Pnma SrHfO3(010) on P-6m2 WN(10-12)
functional: r2SCAN+rVV10
remark: an idealized interface; this method failed its lab check
clamped-ion inverse interface capacitance: -1.5 m²/F
additional equivalent oxide thickness (EOT) with clamped ions: -0.5 Å

WAl2Cu (space group P4/mmm)
functional: GGA-PBEsol
lowest optical phonon frequency at Γ (imaginary shown as negative): 93.29 cm-1